DFT results

When HgCdSBr (space group Cmmm, orthorhombic) is calculated with HSE, the volume of the unit cell is 913.6 Å³, the number of formula units Z is 8 and the volume per atom is 28.55 Å³.

When Cd2AgBiO4 (cadmium silver bismuth oxide) (space group Pmc21, orthorhombic) is calculated with MACE-MPA-0 (machine-learned potential), the cell volume is 282.8 Å³ and the number of formula units Z is 2.

We ran r²SCAN on HfSiO4 (hafnium orthosilicate) (space group I41md, tetragonal) and found that its cell volume V (24 atoms) is 242.8 Å³.

When V9Mo2 intermetallic (space group C2/m, monoclinic) is calculated with vdW-DF3-opt2, the cell volume (22 atoms) is 297.4 Å³ and the volume per atom is 13.52 Å³.

We ran r²SCAN on NaLiCdSe2 (sodium lithium cadmium selenide) (space group P3m1, trigonal) and found that its unit cell volume is 116.2 Å³, its number of formula units Z is 1 and its volume per atom is 23.23 Å³.

We ran r2SCANh on Mg8Hg8Si16SbAs31 (space group P1, triclinic) and found that its cell volume is 1517 Å³ and its number of formula units Z is 1.

We ran r2SCAN+rVV10 on Sc(O2)(OH)·3H2O (space group Cm) and found that its volume of the unit cell is 457.5 Å³ and its number of formula units Z is 4.

We ran r²SCAN on Bi5TiNbWO15 (space group C2, monoclinic) and found that its unit cell volume (Z = 4) is 1251 Å³.

We ran PBE+D3 on LuIn3 intermetallic (space group Pm-3m, cubic) and found that its unit cell volume is 95.54 Å³ and its number of atoms in the cell is 4.

When MnAuAl intermetallic (space group P63/mmc, hexagonal) is calculated with r²SCAN, the cell volume (6 atoms) is 95.10 Å³ and the volume per atom is 15.85 Å³.

We ran GGA-PBEsol on B4PAs2Sb (space group Cm, monoclinic) and found that its volume of the unit cell (16 atoms) is 223.7 Å³ and its volume per atom is 13.98 Å³.

When Ga3Al3P2Sb4 (space group P3m1) is calculated with optPBE-vdW, the volume of the unit cell (Z = 1) is 325.8 Å³.